When WNi6In [P4/mmm] is calculated with PET-OMat-S (machine-learned potential), the unit cell volume is 99.50 Å³ and the number of formula units Z is 1.
We ran PET-OMat-S (machine-learned potential) on Ge5S2SeTe2 [C2/m] and found that its conventional cell volume is 469.0 Å³, its number of formula units Z is 2 and its volume per atom is 23.45 Å³.
When BiGeRuO7 [P1] is calculated with r²SCAN+rVV10, the unit cell volume is 1034 Å³ and the number of formula units Z is 8.
When Ag4AlGa3S8 [C2] is calculated with r²SCAN, the conventional cell volume is 685.0 Å³ and the number of atoms in the cell is 32.